Computed values

Compound & Space group & Theory & Remark & Result \\
\hline
monoclinic CaTh$_2$O$_5$ & P2$_1$/c & r2SCAN & - & theoretical Kane parameter E$_p$ for the transition across the lowest direct bandgap 0.75 eV \\
TlCa3Fe2O8 & Pmm2 & r²SCAN+U & - & atomic volume 12 A^3/atom \\
orthorhombic Cs$_4$K$_2$Rb$_2$SeS$_3$ & Fmm2 & AM05 & doubtful: it includes the strain energy of another functional's geometry & heat of formation -1.0 eV/atom \\
tetragonal AlMo$_2$O$_6$ & P4$_2$/mnm & HSE06 & - & theoretical minimum vertical gap between the valence and conduction bands 1.10 eV; mass per unit volume 5.76 g/cm3 \\
monoclinic calcium thorium plutonium nitride (Ca3Th2PuN6) & #12 & HSE06 & - & theoretical minimum vertical gap between the valence and conduction bands 1.94 eV \\
orthorhombic SrPtBi & Pnma & r²SCAN+rVV10 & - & reflectance dip wavelength 580 nm; reflectance R(λ$_{dip}$) 42 % \\
orthorhombic Li$_2$Ge$_2$O$_5$ & Ccc2 & r2SCAN & - & average atomic basin volume of lithium from Bader analysis 3.0 Å3; average atomic basin volume of germanium from Bader analysis 8.0 Å3; average atomic basin volume of oxygen from Bader analysis 18.1 Å3 \\
cubic KTaN$_2$ & Fd$\bar{3}$m & TASK & - & strong-absorption edge at α = 10 × 10⁴ cm⁻¹ 3.217 eV; power reflection coefficient at 589 nm 14.90 %; 589 nm refractive index 2.257; k at 589 nm 0.000; 193 nm refractive index 1.474; k at 193 nm 0.514 \\